DFT results

SevenNet-l3i5 (machine-learned potential) predicts that SrCaZr₂O₆ (Imm2) has a cell volume of 279.2 Å³ and a number of formula units Z of 2.
PET-MAD-S 1.6 (machine-learned potential) predicts that Pd4Cu3In2 (C2/m) has a unit-cell volume (Z = 2) of 268.2 Å³ and a volume per atom of 14.90 Å³.
r2SCAN+U gives Y₅Mo₂O₁₂ (C2) a unit cell volume of 502.4 Å³ and a number of atoms in the cell of 38.
DFT-PBEsol predicts that TiGeN₂O (Cc) has a volume of the unit cell (20 atoms) of 308.2 Å³ and a volume per atom of 15.41 Å³.
HSEsol predicts that PbMg₈Hg₈Zn₁₅Se₃₂ (P4̄) has a unit cell volume (64 atoms) of 1601 Å³ and a volume per atom of 25.01 Å³.
r2SCAN+rVV10 gives NaMgSb (P4/nmm) a conventional cell volume of 162.4 Å³ and a number of atoms in the cell of 6.
DFT (r2SCAN) gives Ag₆Si₂O₇ (C2/m) a volume of the conventional unit cell (Z = 6) of 1279 Å³ and a volume per atom of 14.21 Å³.
DFT (r2SCAN) predicts that BaSi₄O₉ (C2) has a cell volume V (Z = 2) of 318.1 Å³.
DFT (LDA) predicts that B2 LiMg (Pm3̄m) has a volume of the unit cell (2 atoms) of 37.88 Å³.
DFT (r2SCAN) gives AgCuS (Cmcm) a volume of the unit cell (12 atoms) of 220.0 Å³.
r2SCAN+rVV10 gives Na₂CdSnTe₄ (I4̄2m) a volume of the conventional unit cell (Z = 2) of 492.0 Å³.
DFT (LDA) gives WMo (Cmmm) a unit cell volume of 61.30 Å³ and a number of formula units Z of 2.
DFT (LDA) predicts that SbAsO4 (I41/a) has a unit cell volume (Z = 4) of 285.9 Å³.
r2SCAN+rVV10 gives LaNiSb (P6₃/mmc) a cell volume (6 atoms) of 141.1 Å³ and a volume per atom of 23.52 Å³.
DFT (r2SCAN) gives MgAuSb (I4̄c2) a cell volume V (Z = 16) of 1061 Å³.
rSCAN predicts that Ru (Fm3̄m) has a cell volume (4 atoms) of 54.30 Å³.
DFT-PBEsol gives ordered InP₀.₅Sb₀.₅ (R3m) a unit cell volume (hexagonal axes, 12 atoms) of 355.2 Å³ and a volume per atom of 29.60 Å³.
PET-OMat-S (machine-learned potential) gives Co4CuIn5 (P4/mmm) a unit cell volume of 156.5 Å³, a number of formula units Z of 1 and a volume per atom of 15.65 Å³.
r2SCAN+rVV10 predicts that EuMg2Bi2 (P-3m1) has a cell volume (Z = 1) of 153.9 Å³.
DFT (r2SCAN) gives AuP₂ (P2₁/c) a unit-cell volume (12 atoms) of 230.0 Å³ and a volume per atom of 19.17 Å³.
r2SCAN0 gives KAlSi₃O₈ (Pna2₁) a volume of the unit cell of 738.4 Å³ and a number of atoms in the cell of 52.
PET-MAD-S 1.6 (machine-learned potential) gives Sc₂Ni₄AlSi₃ (P4̄m2) a cell volume V of 138.8 Å³, a number of atoms in the cell of 10 and a volume per atom of 13.88 Å³.
PET-MAD-S 1.6+D3(BJ) (machine-learned potential) predicts that Y2Sc3N5 (C2/m) has a volume of the conventional unit cell (Z = 2) of 250.9 Å³.
DFT (r2SCAN) gives HfTl₂Ga (Fmmm) a cell volume V of 346.1 Å³ and a number of atoms in the cell of 16.